When MgGa4Al3 (space group Pmma) is calculated with r2SCAN meta-GGA, the unscreened plasma energy of free electrons is 8.93 eV, the least unscreened plasma energy over polarisations is 8.30 eV, the lowest plasmon is 14.31 eV, the plasmonic quality −ε1/ε2 at 633 nm is 2.7, the sunlight absorbed by an opaque piece is 8 % and the daylight through a 10 nm film is 8 %.

We ran r2SCAN meta-GGA on tetragonal TiTa2Mo (space group #123) and found that its unscreened plasma energy of free electrons is 5.27 eV, its least unscreened plasma energy over polarisations is 4.07 eV, its lowest plasmon is 14.47 eV, its plasmonic quality −ε1/ε2 at 633 nm is 0.13, its sunlight absorbed by an opaque piece is 37 % and its daylight through a 10 nm film is 26 %.

When orthorhombic WRhPt4 (space group #47) is calculated with r2SCAN meta-GGA, the unscreened plasma energy of free electrons is 5.32 eV, the least unscreened plasma energy over polarisations is 3.38 eV, the plasmonic quality −ε1/ε2 at 633 nm is 0.22, the sunlight absorbed by an opaque piece is 29 %, the daylight through a 10 nm film is 10 % and the width of hyperbolic range is 0.00 eV.

We ran r²SCAN+rVV10 on monoclinic Sn6PTe3Se2 (space group #12) and found that its unscreened plasma energy of free electrons is 3.93 eV, its least unscreened plasma energy over polarisations is 3.72 eV, its lowest plasmon is 15.29 eV, its plasmonic quality −ε1/ε2 at 633 nm is 0.24, its sunlight absorbed by an opaque piece is 36 % and its daylight through a 10 nm film is 10 %.

We ran r2SCAN meta-GGA on tetragonal Hf3Mn2In (space group #123) and found that its unscreened plasma energy of free electrons is 2.85 eV, its least unscreened plasma energy over polarisations is 1.68 eV, its lowest plasmon is 15.32 eV, its sunlight absorbed by an opaque piece is 47 %, its daylight through a 10 nm film is 16 % and its width of hyperbolic range is 0.06 eV.

We ran r2SCAN meta-GGA on hexagonal BaAgZn (space group #194) and found that its unscreened plasma energy of free electrons is 4.78 eV, its least unscreened plasma energy over polarisations is 4.01 eV, its lowest plasmon is 7.45 eV, its plasmonic quality −ε1/ε2 at 633 nm is 1.2, its sunlight absorbed by an opaque piece is 31 % and its daylight through a 10 nm film is 44 %.

When tetragonal CoZnAs (space group #129) is calculated with r2SCAN meta-GGA, the unscreened plasma energy of free electrons is 3.31 eV, the least unscreened plasma energy over polarisations is 1.53 eV, the lowest plasmon is 18.84 eV, the sunlight absorbed by an opaque piece is 55 %, the daylight through a 10 nm film is 34 % and the width of hyperbolic range is 0.00 eV.

We ran r2SCAN meta-GGA on orthorhombic Zr3Ga5 (space group #63) and found that its unscreened plasma energy of free electrons is 3.17 eV, its least unscreened plasma energy over polarisations is 2.90 eV, its lowest plasmon is 15.61 eV, its sunlight absorbed by an opaque piece is 46 %, its daylight through a 10 nm film is 23 % and its width of hyperbolic range is 0.00 eV.

We ran r2SCAN meta-GGA on hexagonal V2PtN (space group #194) and found that its unscreened plasma energy of free electrons is 4.77 eV, its least unscreened plasma energy over polarisations is 4.04 eV, its lowest plasmon is 11.81 eV, its sunlight absorbed by an opaque piece is 35 %, its daylight through a 10 nm film is 14 % and its width of hyperbolic range is 0.00 eV.

When tetragonal Ag2Au9Sn (space group #123) is calculated with r2SCAN meta-GGA, the unscreened plasma energy of free electrons is 6.83 eV, the least unscreened plasma energy over polarisations is 6.59 eV, the plasmonic quality −ε1/ε2 at 633 nm is 1.5, the sunlight absorbed by an opaque piece is 23 %, the daylight through a 10 nm film is 37 % and the width of hyperbolic range is 0.00 eV.

When V3CrRu4 (space group Pmmm) is calculated with r2SCAN meta-GGA, the unscreened plasma energy of free electrons is 4.55 eV, the least unscreened plasma energy over polarisations is 4.31 eV, the lowest plasmon is 10.73 eV, the sunlight absorbed by an opaque piece is 36 %, the daylight through a 10 nm film is 11 % and the width of hyperbolic range is 0.00 eV.

We ran r2SCAN meta-GGA on tetragonal CaPd4Ga8 (space group #139) and found that its unscreened plasma energy of free electrons is 4.71 eV, its least unscreened plasma energy over polarisations is 3.91 eV, its lowest plasmon is 14.36 eV, its plasmonic quality −ε1/ε2 at 633 nm is 0.18, its sunlight absorbed by an opaque piece is 36 % and its daylight through a 10 nm film is 19 %.